| Compound | Space group | Functional | Result |
|---|---|---|---|
| Ca5Pt4 | C2/m | r²SCAN | elastic constant C$_{44}$ 25.6 GPa; elastic constant C$_{55}$ 31.3 GPa; elastic constant C$_{66}$ 33.3 GPa; elastic constant C$_{15}$ -3.9 GPa; elastic constant C$_{25}$ -8.8 GPa; elastic constant C$_{35}$ -11.2 GPa |
| tetragonal ScMg$_{3}$Pd$_{4}$ | P4/mmm, No. 123 | r²SCAN | Sc 3d orbital occupancy per atom 1.8; scandium 3d band centre (filled states only, Fermi level at zero) -2.71 eV; Pd 4d orbital occupancy per atom 9.5; palladium 4d band centre (filled states only, Fermi level at zero) -3.41 eV |
| cubic Sc$_{2}$CoRu | Fm$\bar{3}$m, No. 225 | r²SCAN | elastic constant C$_{11}$ 216 GPa; elastic constant C$_{12}$ 65.3 GPa; elastic constant C$_{44}$ 52.1 GPa |
| orthorhombic Ba$_{2}$AuBi$_{3}$ | Pmm2, No. 25 | r2SCAN+rVV10 | average volume per atom 36.2 Å3/atom |